r2SCAN meta-GGA predicts that ThCuGa in P63/mmc has a volume of the unit cell of 126.3 Å³, a number of atoms in the cell of 6 and a volume per atom of 21.05 Å³. WC predicts that ScBiO3 in C2/m, no. 12 has a cell volume V of 283.5 Å³ and a number of formula units Z of 4. PET-MAD-S 1.6 (machine-learned potential) predicts that MgBe2N2 in P-3m1, no. 164 has a conventional cell volume (Z = 1) of 37.82 Å³. r2SCAN meta-GGA gives NdMgAg2 in R-3m a cell volume V (hexagonal axes) of 271.2 Å³ and a number of formula units Z of 3. r2SCAN meta-GGA predicts that Li2RuSi3 in P6_3/mmc, no. 194 has a unit cell volume of 169.6 Å³ and a number of formula units Z of 2. HSE06 hybrid DFT predicts that CaAgCuSi2 in F222, no. 22 has a volume of the unit cell of 357.0 Å³ and a number of formula units Z of 4. r2SCAN meta-GGA predicts that Cs4Bi5Te10 in R-3m, no. 166 has a unit cell volume (hexagonal axes) of 2303 Å³ and a number of atoms in the cell of 57. MACE-MPA-0 (machine-learned potential) predicts that Rh2CuAl in Fm-3m, no. 225 has a volume of the conventional unit cell (Z = 4) of 213.7 Å³ and a volume per atom of 13.35 Å³.